Simulation summary

compound & symmetry & system & theory & unpaired-electron count n$_{unp}$ at a net charge of +1 & unpaired-electron count n$_{unp}$ at a net charge of 0 & unpaired-electron count n$_{unp}$ at a net charge of -1 \\
\hline
Ba$_4$Hf$_3$O$_{10}$ & I4/mmm & substitutional K impurity at the Ba site, reduced coordinates (0, 0, 0.3), position 4e & r2SCAN with HSE06 band edges & 0.00 & 1 & 0.00 \\